Computed values

tetragonal Np(P2S6)2 [I4_1/a] was studied in r²SCAN, where its computed min. direct gap equals 1.26 eV.
triclinic CaSc2I6 (calcium scandium iodide) [P-1] was studied in r²SCAN+rVV10, where its computed min. direct gap equals 0.58 eV and its computed band gap with SOC equals 0.55 eV.